Computed values

PBEsol run on K2Na2MgZn3P4 in Fmm2 finished: transverse speed of sound in a polycrystal = 2.617 km/s, elastic Debye temperature = 312.2 K
MACE-MPA-0 (machine-learned potential) run on Co8AgPd in C2/m finished: transverse speed of sound in a polycrystal = 2.792 km/s, elastic Debye temperature = 403.2 K
SevenNet-0 (machine-learned potential) run on Bi2TaNbO8 in C2 finished: transverse speed of sound in a polycrystal = 2.184 km/s, elastic Debye temperature = 306.3 K
HISS run on GdPt3Ge in P4mm finished: transverse speed of sound in a polycrystal = 2.052 km/s, elastic Debye temperature = 257.9 K